Calculated properties

| Compound | Symmetry | Functional | Result |
|---|---|---|---|
| EuPdF6 | R-3 | r²SCAN | effective mass of electrons in the (001) plane 3.5 mₑ; electron effective mass along c 2.6 mₑ |
| AgTe2F9 | P-1 | r²SCAN | electron effective mass along a direction 25° from [101] 3.8 mₑ; m_e* at 11° from the (010) plane normal 9.2 mₑ; electron effective mass along a direction 15° from [10−1] 33 mₑ |
| SrCaLaBiO6 | P-4n2 | r²SCAN | effective mass of electrons in the (001) plane 0.71 mₑ; electron effective mass along c 0.50 mₑ |
| Rb3Bi2ScS6 | C2/m | r²SCAN+rVV10 | electron mass parallel to the a-axis 0.40 mₑ; b-axis electron effective mass 0.43 mₑ; effective mass of electrons along the ab-plane normal 8.1 mₑ |
| K2Cd2OSe2 | C2/m | r²SCAN+rVV10 | m_e* at 11° from c 0.27 mₑ; electron mass transverse to that direction 0.22 mₑ |
| SrFe3O(PO4)3 | P2_1/m | r²SCAN+U | b-axis electron effective mass 1.4 mₑ |
| CsRb3Cu2P2 | Pm | r²SCAN+rVV10 | b-axis electron effective mass 0.33 mₑ; conduction-band effective mass 2° off the bc-plane normal 0.50 mₑ; m_e* at 2° from c 0.59 mₑ |
| K2NiRhF6 | I4/mmm | r²SCAN+U | effective mass of electrons in the (001) plane 0.91 mₑ |
| Tl3Nd2TbTe6 | C2/m | r²SCAN+rVV10 | electron mass parallel to the a-axis 0.40 mₑ; b-axis electron effective mass 0.43 mₑ; effective mass of electrons along the ab-plane normal 3.8 mₑ |
| AgCuF4 | C2/c | r²SCAN | b-axis electron effective mass 1.0 mₑ; effective electron mass at 5° to the ab-plane normal 2.6 mₑ; electron effective mass m_e* at 5° from a 7.1 mₑ |
| ammonium beryllium phosphate | Pna2_1 | r²SCAN | electron effective mass along c 0.54 mₑ; b-axis electron effective mass 0.55 mₑ; electron mass parallel to the a-axis 0.56 mₑ |
| Ca7H12Cl2 | P-6 | r²SCAN | effective mass of electrons in the (001) plane 5.3 mₑ; electron effective mass along c 2.6 mₑ |
| C3H4BrCdN3S | P2_1/c | r²SCAN+rVV10 | conduction-band effective mass 5° off the bc-plane normal 0.63 mₑ; b-axis electron effective mass 3.0 mₑ; m_e* at 5° from c 4.2 mₑ |
| Li2MnSnCl8 | P2/m | r²SCAN+U+rVV10 | electron effective mass along a direction 2° from [101] 0.54 mₑ; b-axis electron effective mass 0.98 mₑ; electron effective mass along a direction 4° from [10−1] 2.1 mₑ |
| Ge2SiS4 | P2_1/c | r²SCAN+rVV10 | effective electron mass at 5° to the ab-plane normal 0.51 mₑ; electron effective mass m_e* at 5° from a 1.3 mₑ; b-axis electron effective mass 1.4 mₑ |
| AgZn2GaO4 | I-42m | r²SCAN | effective mass of electrons in the (001) plane 0.20 mₑ; electron effective mass along c 0.19 mₑ |
| cesium hexafluoroantimonate | R-3 | r²SCAN | effective mass of electrons in the (001) plane 0.86 mₑ; electron effective mass along c 0.97 mₑ |
| Pb2Mn3(HPO4)2(PO4)2 | P2_1/c | r²SCAN+U | effective electron mass at 10° to the ab-plane normal 1.4 mₑ; b-axis electron effective mass 2.0 mₑ; electron effective mass m_e* at 10° from a 3.1 mₑ |
| FrCuUSe3 | Cmcm | r²SCAN+rVV10 | electron effective mass along c 1.2 mₑ; electron mass parallel to the a-axis 5.7 mₑ |
| C18H17N3S2 | P2_1 | r²SCAN+rVV10 | m_e* at 3° from c 4.7 mₑ; b-axis electron effective mass 12 mₑ |
| SrZnPdF6 | P312 | r²SCAN | effective mass of electrons in the (001) plane 21 mₑ; electron effective mass along c 16 mₑ |
| Ca2SiO4 | P21/c | r²SCAN | effective electron mass at 14° to the ab-plane normal 0.49 mₑ; electron mass transverse to that direction 0.51 mₑ |
| V4Rh5Sb5 | I-4 | r²SCAN | effective mass of electrons in the (001) plane 1.9 mₑ; electron effective mass along c 0.73 mₑ |
| Cs2WSe4 | Pnma | r²SCAN+rVV10 | b-axis electron effective mass 0.88 mₑ; electron mass parallel to the a-axis 1.6 mₑ; electron effective mass along c 1.8 mₑ |
| RbCuAuBr6 | P1 | r²SCAN+rVV10 | electron effective mass along a direction 27° from [111] 7.7 mₑ; electron effective mass along a direction 11° from [1−1−1] 10 mₑ; electron effective mass along a direction 6° from [01−1] 20 mₑ |
| AgPdInO4 | Imma | r²SCAN | b-axis electron effective mass 0.36 mₑ; electron effective mass along c 0.49 mₑ; electron mass parallel to the a-axis 0.74 mₑ |
| V4O7F5 | P1 | r²SCAN+U | b-axis electron effective mass 0.95 mₑ; electron mass parallel to the a-axis 15 mₑ |
| Li2AcBS4 | I-42m | r²SCAN | effective mass of electrons in the (001) plane 0.52 mₑ; electron effective mass along c 0.36 mₑ |
| bismuth octaborate | P2_1 | r²SCAN | electron effective mass m_e* at 3° from a 0.98 mₑ; b-axis electron effective mass 3.0 mₑ; effective electron mass at 3° to the ab-plane normal 5.9 mₑ |
| PdGeTeS2 | C2/m | r²SCAN+rVV10 | b-axis electron effective mass 0.35 mₑ; m_e* at 7° from c 0.46 mₑ; conduction-band effective mass 7° off the bc-plane normal 1.5 mₑ |
| K2MnTiS4 | Fddd | r²SCAN+rVV10 | electron mass parallel to the a-axis 1.2 mₑ; b-axis electron effective mass 3.3 mₑ; electron effective mass along c 39 mₑ |
| InAsO3 | R3m | r²SCAN | effective mass of electrons in the (001) plane 0.45 mₑ; electron effective mass along c 0.62 mₑ |